DFT results

## trigonal silver iridium vanadium oxide (AgIrVO6) in P-31c
r2SCAN meta-GGA results
relative change in magnetic moment per unit volumetric strain, (dM/M)/(dV/V): 1.92
bulk modulus: 78.7 GPa

## rhombohedral Sc5SeS4 in R-3m
r2SCAN meta-GGA results
vib. free energy (50 K): 39 meV atom⁻¹
vib. free energy (100 K): 37 meV atom⁻¹
vib. free energy (200 K): 22 meV atom⁻¹
vib. free energy (298 K): -2 meV atom⁻¹
vib. free energy (600 K): -119 meV atom⁻¹
vib. free energy (1000 K): -332 meV atom⁻¹

## orthorhombic La-Y-Ni compound La2YNi2 in Cmmm
HSE06 hybrid DFT results
lowest zone-centre optic mode frequency (negative when imaginary): 71.43 cm^-1

## YCu5/GaN(10-10) Schottky junction
r2SCAN with HSE06 band edges results
remark: this method failed its lab check
barrier height ΦBn: 1.03 eV
barrier height ΦBp: 2.13 eV